Crystal; Symmetry; Functional; Remark; Result
La4Pb2I2Cl; P-3m1; rev-vdW-DF2; -; net moment per formula unit 0.00 μB
PdHg2Tl2Cl8; C2/m; r2SCAN+rVV10; -; total spin moment per formula unit 0.00 μB
AlI3; C2/m; r2SCAN+D4; -; magnetic moment 0.00 μB/formula unit
Fe2KCsS4; C2; r2SCAN+rVV10; -; total magnetic moment per formula unit 0.00 μB
PdCo2Pt3Ni2; P4mm; DFT-r2SCAN; another spin order may be lower; total magnetic moment 7.16 μB per formula unit
ZnTc3W3Hf3; P4mm; DFT-r2SCAN; -; magnetic moment 0.00 μB/formula unit
Sn2Ni2TiSc; R3m; DFT-r2SCAN; -; total magnetic moment per formula unit 0.00 μB
Ta3TeBr7; P3m1; vdW-DF3-opt2; -; magnetic moment per formula unit 0.00 μB
Cr3BC; Cmcm; DFT-PBE; -; magnetic moment 0.00 μB/formula unit
GaAl12; R-3; DFT-r2SCAN; -; magnetic moment 0.00 μB per formula unit
InPdEu; Pnma; DFT-r2SCAN; -; net moment per formula unit 0.00 μB
Fe4CoNi3B4; Amm2; DFT-PBEsol; another spin order may be lower; magnetic moment per formula unit 8.05 μB